Calculated properties

compound, space group, functional, remark, result
Ga2SnTe, I-42d, HSE06, -, computed lowest direct bandgap 0.69 eV
ErMoO4Cl, C2/m, r²SCAN, 4f levels left out, computed lowest direct bandgap 3.25 eV
Ni5(SeO3)4Cl2, P-1, HSE06, -, computed lowest direct bandgap 4.26 eV
YZnPO, R-3m, HSE06, -, computed lowest direct bandgap 2.11 eV
C3H4KN7O, P21, HSE06, -, computed lowest direct bandgap 5.34 eV; computed band gap including spin-orbit coupling 5.26 eV
Pb2TiO4, Pnma, HSE06, -, computed lowest direct bandgap 3.98 eV; computed band gap including spin-orbit coupling 3.27 eV; computed Eg^dir (with SOC) 3.70 eV
Li4GeTcO6, C2, HSE06, -, computed lowest direct bandgap 3.44 eV
SrZnMnF6, P312, HSE06, -, computed lowest direct bandgap 4.83 eV